crystal  symmetry  method  result
Ag5TeS6  C2/m, monoclinic  r2SCAN  ε″ (interband, 3 eV) 11; ε″ (interband, 5 eV) 6.1
MgTa3Ru4  I4/mmm, tetragonal  r2SCAN  ε″ (interband, 3 eV) 26; ε″ (interband, 5 eV) 15
PdAg5  Immm, orthorhombic  r2SCAN  ε″ (interband, 0.5 eV) 27; ε″ (interband, 0.75 eV) 18; ε″ (interband, 1 eV) 6.9; ε″ (interband, 1.25 eV) 4.4; ε″ (interband, 1.5 eV) 4.7; ε″ (interband, 2 eV) 7.7
ordered Ba0.5Sr0.5Au5  Pmmm, orthorhombic  r2SCAN  ε″ (interband, 0.5 eV) 51; ε″ (interband, 0.75 eV) 20; ε″ (interband, 1 eV) 13; ε″ (interband, 1.25 eV) 10; ε″ (interband, 1.5 eV) 8.7; ε″ (interband, 2 eV) 10
Zr2AlN MAX phase  -  r2SCAN  ε″ (interband, 3 eV) 14; ε″ (interband, 5 eV) 7.5
YMg12  I4/mmm  r2SCAN  ε″ (interband, 3 eV) 5.1; ε″ (interband, 5 eV) 1.1
Pd9Cu3B5  P-62m, hexagonal  r2SCAN  ε″ (interband, 3 eV) 13; ε″ (interband, 5 eV) 7.0
YZrB4  Immm, orthorhombic  r2SCAN  ε″ (interband, 3 eV) 13; ε″ (interband, 5 eV) 8.6
CaPd6Cu6  Immm  r2SCAN  ε″ (interband, 0.5 eV) 82; ε″ (interband, 0.75 eV) 27; ε″ (interband, 1 eV) 21; ε″ (interband, 1.25 eV) 24; ε″ (interband, 1.5 eV) 25; ε″ (interband, 2 eV) 17
LaAsS  I4/mmm, tetragonal  r2SCAN  ε″ (interband, 0.5 eV) 1.1; ε″ (interband, 0.75 eV) 3.7; ε″ (interband, 1 eV) 8.8; ε″ (interband, 1.25 eV) 5.1; ε″ (interband, 1.5 eV) 3.5; ε″ (interband, 2 eV) 2.3
Sr3Pd2Au2Si4  Immm, orthorhombic  r2SCAN  ε″ (interband, 3 eV) 6.1; ε″ (interband, 5 eV) 8.1
Sc5Al3C4  P4/mbm  r2SCAN  ε″ (interband, 0.5 eV) 17; ε″ (interband, 0.75 eV) 13; ε″ (interband, 1 eV) 13; ε″ (interband, 1.25 eV) 11; ε″ (interband, 1.5 eV) 11; ε″ (interband, 2 eV) 14
YNiGa3  I-4m2, tetragonal  r2SCAN  ε″ (interband, 0.5 eV) 39; ε″ (interband, 0.75 eV) 30; ε″ (interband, 1 eV) 24; ε″ (interband, 1.25 eV) 18; ε″ (interband, 1.5 eV) 18; ε″ (interband, 2 eV) 15
AuAlSn  P4/nmm, tetragonal  r2SCAN  ε″ (interband, 3 eV) 12; ε″ (interband, 5 eV) 3.8
germanium monoarsenide  I4mm, tetragonal  r2SCAN  ε″ (interband, 0.5 eV) 0.00; ε″ (interband, 0.75 eV) 0.00; ε″ (interband, 1 eV) 1.0; ε″ (interband, 1.25 eV) 17; ε″ (interband, 1.5 eV) 17; ε″ (interband, 2 eV) 22
ScHf2Ir3  P4/mmm, tetragonal  r2SCAN  ε″ (interband, 3 eV) 14; ε″ (interband, 5 eV) 16
HfNiPdIn  F-43m, cubic  r2SCAN  ε″ (interband, 0.5 eV) 45; ε″ (interband, 0.75 eV) 37; ε″ (interband, 1 eV) 41; ε″ (interband, 1.25 eV) 21; ε″ (interband, 1.5 eV) 14; ε″ (interband, 2 eV) 14
V4CrRu  Cmmm, orthorhombic  r2SCAN  ε″ (interband, 0.5 eV) 61; ε″ (interband, 0.75 eV) 47; ε″ (interband, 1 eV) 50; ε″ (interband, 1.25 eV) 40; ε″ (interband, 1.5 eV) 35; ε″ (interband, 2 eV) 37
Hf2MoPt  Fm-3m  r2SCAN  ε″ (interband, 3 eV) 18; ε″ (interband, 5 eV) 11
Ca2Ag5Al5  Amm2, orthorhombic  r2SCAN  ε″ (interband, 0.5 eV) 85; ε″ (interband, 0.75 eV) 44; ε″ (interband, 1 eV) 34; ε″ (interband, 1.25 eV) 28; ε″ (interband, 1.5 eV) 28; ε″ (interband, 2 eV) 25
Ca5Ge2Si  I4/mcm, tetragonal  r2SCAN  ε″ (interband, 0.5 eV) 3.9; ε″ (interband, 0.75 eV) 3.6; ε″ (interband, 1 eV) 6.3; ε″ (interband, 1.25 eV) 7.3; ε″ (interband, 1.5 eV) 8.8; ε″ (interband, 2 eV) 11
MgV6Ge6  P6/mmm  r2SCAN  ε″ (interband, 0.5 eV) 72; ε″ (interband, 0.75 eV) 58; ε″ (interband, 1 eV) 32; ε″ (interband, 1.25 eV) 26; ε″ (interband, 1.5 eV) 22; ε″ (interband, 2 eV) 18
Ba2CuTe2F2  P-4m2, tetragonal  r2SCAN+rVV10  ε″ (interband, 3 eV) 1.1; ε″ (interband, 5 eV) 7.0
Sc6AsS4  Cmcm, orthorhombic  r2SCAN  ε″ (interband, 0.5 eV) 70; ε″ (interband, 0.75 eV) 45; ε″ (interband, 1 eV) 35; ε″ (interband, 1.25 eV) 25; ε″ (interband, 1.5 eV) 15; ε″ (interband, 2 eV) 8.7
ordered Mg0.75Zn0.25Al3  P4/mmm, tetragonal  r2SCAN  ε″ (interband, 3 eV) 7.3; ε″ (interband, 5 eV) 1.3
IrAsO4  I4_1md, tetragonal  r2SCAN  ε″ (interband, 0.5 eV) 0.48; ε″ (interband, 0.75 eV) 0.53; ε″ (interband, 1 eV) 4.8; ε″ (interband, 1.25 eV) 5.3; ε″ (interband, 1.5 eV) 4.1; ε″ (interband, 2 eV) 4.0
Mg5TiZn6  Cmmm, orthorhombic  r2SCAN  ε″ (interband, 3 eV) 17; ε″ (interband, 5 eV) 3.0
Pd4Pt3In  C2/m, monoclinic  r2SCAN  ε″ (interband, 0.5 eV) 143; ε″ (interband, 0.75 eV) 73; ε″ (interband, 1 eV) 48; ε″ (interband, 1.25 eV) 37; ε″ (interband, 1.5 eV) 30; ε″ (interband, 2 eV) 20
Na3Pt4Ge4  I-43m  r2SCAN  ε″ (interband, 3 eV) 12; ε″ (interband, 5 eV) 5.5
Y2Pt4AlSn3  P-4m2, tetragonal  r2SCAN  ε″ (interband, 3 eV) 10; ε″ (interband, 5 eV) 7.2
MnAuSn2  P-3m1, trigonal  r2SCAN  ε″ (interband, 3 eV) 10; ε″ (interband, 5 eV) 5.0
LaAuSb  P3m1, trigonal  r2SCAN+rVV10  ε″ (interband, 3 eV) 12; ε″ (interband, 5 eV) 9.7